DFT results

BaLaCuRuO6 in P1, No. 1; r²SCAN; energy above the convex hull: 34 meV/atom; cohesive energy of the solid: 5.48 eV/atom; calculated density: 7.02 g/cm3
Pnnm OsP2(101) on P-3m1 CaMg2As2(10-11); r2SCAN+rVV10 with HSE06 band edges; Ev(film) - Ev(substrate): 0.0500 eV; Ec(film) - Ec(substrate): -0.416 eV
YCuAl2 in R-3m, No. 166; r²SCAN; average Bader volume per Y atom: 16.5 Å³; average Bader volume per Cu atom: 21.4 Å³; average Bader volume per Al atom: 16.9 Å³
W5Se2 in I4/mmm; rVV10; average DOS within approximately ±0.2 eV of the Fermi level: 0.561 states/eV per atom; Voigt–Reuss–Hill shear modulus: 41.65 GPa; Young's modulus (Voigt–Reuss–Hill average): 110.3 GPa; C11: 315.6 GPa; C12: 76.40 GPa; C13: 48.95 GPa